| crystal | symmetry | theory | remark | result |
|---|---|---|---|---|
| WReSe4 | P-6m2 | rev-vdW-DF2 | - | unit cell volume 122.5 Å³; number of formula units Z 1 |
| CsGdZnTe2Se | Cmcm, #63 | r2SCAN+rVV10 | - | unit cell volume (24 atoms) 798.2 Å³ |
| C12H18N8O6 | P-1, #2 | r2SCAN+rVV10 | - | unit cell volume (44 atoms) 378.4 Å³; volume per atom 8.600 Å³ |
| Zr2TiAg | P4/mmm, #123 | r²SCAN | - | unit cell volume 80.39 Å³; number of formula units Z 1; volume per atom 20.10 Å³ |
| La2Mo2C3 | C2/m, #12 | optPBE-vdW | - | unit cell volume (Z = 2) 234.0 Å³ |
| B2 RuTi | Pm-3m | r²SCAN | - | unit cell volume (2 atoms) 28.91 Å³ |
| NiCu2Al3 | P4/mmm, #123 | GGA-PBE | doubtful: it relaxed to a cell whose proportions differ from the given one's by over 8% | unit cell volume 77.46 Å³; number of atoms in the cell 6 |
| AgCu4Al3 | P3m1, #156 | SevenNet-0 (machine-learned potential) | - | unit cell volume (8 atoms) 113.7 Å³ |
| ScSbTe | Pnma, #62 | r2SCAN+rVV10 | - | unit cell volume 303.1 Å³; number of formula units Z 4; volume per atom 25.26 Å³ |
| MgZnO2 | P4mm | MACE-MPA-0 (machine-learned potential) | - | unit cell volume 119.3 Å³; number of formula units Z 3; volume per atom 9.944 Å³ |
| Al4SeS3 | Pm, #6 | GGA-PBEsol | - | unit cell volume 187.8 Å³; number of formula units Z 1 |
| NaAg2AcCl6 | R3, #146 | r2SCAN+rVV10 | - | unit cell volume (hexagonal axes, 30 atoms) 798.3 Å³; volume per atom 26.61 Å³ |